Calculations on TiPtSi (space group F-43m) with TPSS yield an atomic volume of 16.9 A^3/atom.
Calculations on TbH2Br (space group R-3m) with r2SCAN+rVV10 (remark: 4f levels left out) yield an energy above hull (E_hull) of 0.0 meV/atom and a crystal density of 6.37 g/cm³.
Calculations on BaLa2Ni9 (space group R-3m) with r2SCAN yield a number of 3d electrons per nickel atom in filled states of 8.9 and a nickel 3d band centre (filled states only, Fermi level at zero) of -1.82 eV.
With r2SCAN and r2SCAN+rVV10, we obtain for Au2In2Se3S (space group C2) a largest linear electro-optic coefficient of 8.25 pm/V, a maximum electro-optic figure of merit n³r of 181 pm/V and a maximum n³r/ε with ε along the applied field of 12.5 pm/V.
With r2SCAN+rVV10, we obtain for AgGe3Te4 (space group Pm) a number of 4d electrons per silver atom in filled states of 9.8, a silver 4d band centre (filled states only, Fermi level at zero) of -4.36 eV, a number of 4s electrons per germanium atom in filled states of 1.8, a germanium 4s band centre (filled states only, Fermi level at zero) of -7.55 eV, a number of 4p electrons per germanium atom in filled states of 2.3 and a number of 5s electrons per tellurium atom in filled states of 1.8.
Calculations on Mn2Ir (space group C2/m) (at 6 GPa) with r2SCAN yield a maximum first-shell Mn–neighbour separation r_max of 2.722 Å and a dilatation ΔV/V of -1.748 %.
With SevenNet-l3i5 (machine-learned potential), we obtain for ZrSn2Se6 (space group P-31m) (remark: doubtful: it includes the strain energy of another functional's geometry) a formation energy of -0.66 eV atom⁻¹.
Calculations on NbNi4Al3 (space group R-3m) with r2SCAN yield an interband ε2 at 3 eV of 14 and an interband ε2 at 5 eV of 10.